HSE06 + spin-orbit coupling gives electron carriers in InGeTaO6 (space group P-31c, No. 163) a Seebeck coefficient (1e+18 cm⁻³ doping, 300 K) of -377 μV/K, a Seebeck coefficient (1e+19 cm⁻³ doping, 300 K) of -189 μV/K, a Seebeck coefficient (1e+20 cm⁻³ doping, 300 K) of -60 μV/K and a Seebeck coefficient (1e+21 cm⁻³ doping, 300 K) of -50 μV/K.
HSE06 + spin-orbit coupling gives Al0.75Ga0.25N/Al0.625Ga0.375N on AlN(0001) (remark: this method failed a lab check: barrier for holes) a valence-band offset (Al0.75Ga0.25N minus Al0.625Ga0.375N) of -0.165 eV.
r2SCAN+rVV10 predicts that Sn4PTe2Se (space group P2/m, No. 10) has a main component Vzz of the EFG tensor at P of -1.04 ×10²¹ V/m², an asymmetry parameter of the electric field gradient at P of 0.23, a main component Vzz of the EFG tensor at Se of -4.70 ×10²¹ V/m² and an asymmetry parameter of the electric field gradient at Se of 0.53.
r2SCAN gives MnCu5Au6 (space group P2/m, No. 10) a Mn 3d contribution to N(EF) in states per eV per Mn atom of 0.33, a Cu 3d contribution to N(EF) in states per eV per Cu atom of 0.092 and an Au 5d contribution to N(EF) in states per eV per Au atom of 0.088.
PBEsol predicts that Cr6Al2GaB6 (space group C2/m) (+1% biaxial strain in the (100) plane) has a calculated energy gap of 0.0 eV.
r2SCAN gives MgSnP2O8 (space group C2/m, No. 12) (-1.5% biaxial strain in the (100) plane) (remark: without LO-TO splitting) a highest phonon wavenumber at q = 0 (without LO–TO splitting) of 1256 cm-1.
r2SCAN+U predicts that RbMg4Mn6O15 (space group Im-3m, No. 229) has an ε″ (interband, 3 eV) of 2.3 and an ε″ (interband, 5 eV) of 7.1.
r2SCAN predicts that Nd4Zr3O12 (space group P-1, No. 2) (remark: 4f levels left out) has a distance to the convex hull of 13 meV per atom and a D_calc of 6.31 g/cm³.
the Boltzmann equation for a metal (r2SCAN, scaled by Ziman's formula, with PBEsol's spin-orbit correction) predicts that Cu3HfTe4 (space group P-43m, No. 215) has a phonon-limited resistivity at 77 K from the Ziman formula (r2SCAN, including any spin-orbit correction) of 19.62 μΩ cm.
r2SCAN gives Nb4MoIr5 (space group P4/mmm, No. 123) a mean atomic volume of 16 A^3/atom.
HSE06 gives LuCoH3 (space group Cmcm, No. 63) a calculated energy gap of 0.0 eV.
r2SCAN+rVV10 gives a-AsS (atomic ratio As:S = 29:71) (remark: a learned potential made the glass) a high-frequency relative permittivity (ε∞) of 5.81 and a static dielectric constant ε0 of 8.47.
HSE06 predicts that CaWO4 (calcium wolframate) (space group P2/c, No. 13) has a calculated smallest direct band-gap energy Eg,dir of 5.14 eV, a calculated SOC-corrected band gap of 4.95 eV and a calculated smallest same-k valence-to-conduction gap with SOC of 5.12 eV.
r2SCAN + spin-orbit coupling gives positive charge carriers (holes) in WSe2 (tungsten(IV) selenide) (space group P-6m2, No. 187) (remark: The undoped crystal's own electrons and holes change the coefficient by 10 μV/K or more up to 10¹⁸ per cm³ at 900 K, and the second set's often at heavier doping and lower temperature too. Those values hang on the gap, and on giving electrons and holes the same relaxation time. r2SCAN usually makes a gap too narrow. HSE06 gives these bands a gap of 1.42 eV) a Seebeck coefficient (1e+18 cm⁻³ doping, 600 K) of 613 μV/K, a Seebeck coefficient (1e+19 cm⁻³ doping, 600 K) of 417 μV/K, a Seebeck coefficient (1e+20 cm⁻³ doping, 600 K) of 233 μV/K and a Seebeck coefficient (1e+21 cm⁻³ doping, 600 K) of 76 μV/K.
r2SCAN predicts that CaAu2Sb (space group Fm-3m, No. 225) has an ε″ (interband, 0.5 eV) of 36, an ε″ (interband, 0.75 eV) of 24, an ε″ (interband, 1 eV) of 28, an ε″ (interband, 1.25 eV) of 35, an ε″ (interband, 1.5 eV) of 27 and an ε″ (interband, 2 eV) of 12.
r2SCAN with HSE06 band edges gives substitutional Li on the Ca site (Li(Ca)) in SrCaSn (space group Pnma, No. 62) (in the growth that favours it most) a defect formation energy with EF halfway between the VBM and CBM of 0.16 eV.